Task: estimate the a calculation of the electrons' pair interaction (RPA screening on LDA's bands, with Morel-Anderson retardation) result for C3 U1 Zr2 (Immm).
Answer: renormalized Coulomb parameter μ* at a phonon frequency of 25 meV 0.11